Compound & Space group & Theory & Remark & Alloy formation enthalpy from the Pm$\bar{3}$m parent compounds K$_{3}$AuO and Na$_{3}$AuO [meV/atom] \\
\hline
K$_{5}$NaAu$_{2}$O$_{2}$ & I4/mmm & r²SCAN & doubtful: it includes the strain energy of another functional's geometry & 3.615 \\